Computed values

| Compound | Symmetry | Theory | Remark | Result |
|---|---|---|---|---|
| Nb4FeGe | #124 | r2SCAN | - | volume of the unit cell (12 atoms) 198.5 Å³; volume per atom 16.54 Å³ |
| hexagonal LaCl3 | P63/m | PET-OMat-S (machine-learned potential) | - | volume of the unit cell (Z = 2) 218.4 Å³ |
| LaLuO3 | #156 | PBEsol | - | volume of the unit cell (Z = 1) 71.43 Å³ |
| TaRu | #123 | PBEsol | - | volume of the unit cell (2 atoms) 30.95 Å³; volume per atom 15.47 Å³ |
| SiAsH | #82 | r²SCAN+rVV10 | - | volume of the unit cell 426.5 Å³; number of formula units Z 8 |
| LiAgF2 | #31 | PBE | - | volume of the unit cell (Z = 2) 108.8 Å³ |
| Sr2SiO4 | #62 | HSE06 | - | volume of the unit cell (28 atoms) 449.4 Å³ |
| CsRb3Na2As2 | #156 | MACE-MPA-0 (machine-learned potential) | - | volume of the unit cell (8 atoms) 309.4 Å³; volume per atom 38.68 Å³ |
| NiMnCl6 | R-3 | r2SCAN | - | volume of the unit cell (hexagonal axes) 486.7 Å³; number of atoms in the cell 24; volume per atom 20.28 Å³ |
| Sr2ScPO6 | #225 | MACE-MPA-0 (machine-learned potential) | - | volume of the unit cell (Z = 4) 454.0 Å³; volume per atom 11.35 Å³ |
| HfTiN2 | #59 | r2SCAN | - | volume of the unit cell (8 atoms) 84.98 Å³; volume per atom 10.62 Å³ |
| Ba2STe | #129 | r2SCAN | - | volume of the unit cell 342.6 Å³; number of formula units Z 2 |
| Rh3Pd3Zn3InGa2 | Cmm2 | HSEsol | - | volume of the unit cell (24 atoms) 334.4 Å³ |
| V4WRu | #65 | r2SCAN | - | volume of the unit cell (Z = 2) 163.0 Å³; volume per atom 13.59 Å³ |
| RbTlSe | Pnma | r²SCAN+rVV10 | - | volume of the unit cell 418.7 Å³; number of atoms in the cell 12 |
| ScIn3Te4 | I-42m | MACE-MPA-0 (machine-learned potential) | - | volume of the unit cell (Z = 2) 534.6 Å³ |
| Sr2CoPdN | #123 | r2SCAN | - | volume of the unit cell 100.8 Å³; number of formula units Z 1; volume per atom 20.15 Å³ |
| Hg3BeS4 | #31 | r2SCAN | - | volume of the unit cell (16 atoms) 358.6 Å³; volume per atom 22.41 Å³ |
| PbGe12Si3 | #156 | BEEF-vdW | - | volume of the unit cell 392.5 Å³; number of formula units Z 1 |
| In4Se3S | #160 | r²SCAN+rVV10 | - | volume of the unit cell (hexagonal axes) 686.9 Å³; number of formula units Z 3 |
| Os2Si3 | #60 | HSE06+D3 | - | volume of the unit cell (40 atoms) 536.8 Å³ |
| Ni3Ag | #65 | EAM (force field) | - | volume of the unit cell 102.8 Å³; number of atoms in the cell 8; volume per atom 12.85 Å³ |
| cubic vacancy-ordered double perovskite Rb2SnI6 | - | r2SCAN | - | volume of the unit cell 1602 Å³; number of formula units Z 4 |
| Li3Co2O5 | #2 | r²SCAN+U | - | volume of the unit cell 159.0 Å³; number of atoms in the cell 20 |
| Ta2V3Cu | R-3m | HSE06 | - | volume of the unit cell (hexagonal axes, Z = 3) 261.3 Å³ |
| Ta7NbC4 | #6 | PBEsol | - | volume of the unit cell (12 atoms) 163.3 Å³ |
| ZrTe5 | #8 | r²SCAN+rVV10 | - | volume of the unit cell (Z = 2) 392.8 Å³; volume per atom 32.73 Å³ |
| MgZnO2 | Cmmm | PBE+D3 | - | volume of the unit cell 203.8 Å³; number of atoms in the cell 16; volume per atom 12.73 Å³ |
| ScNbSn | P63/mmc | r2SCAN | - | volume of the unit cell (6 atoms) 122.6 Å³ |
| K2TaNbO6 | #44 | MACE-MPA-0 (machine-learned potential) | - | volume of the unit cell 268.1 Å³; number of formula units Z 2; volume per atom 13.41 Å³ |
| MgAlCH | P4/mmm | SevenNet-0 (machine-learned potential) | doubtful: it relaxed to a cell whose proportions differ from the given one's by over 8% | volume of the unit cell 38.37 Å³; number of atoms in the cell 4 |
| Ti6AgAu | #200 | PET-MAD-S 1.6 (machine-learned potential) | - | volume of the unit cell (8 atoms) 133.3 Å³ |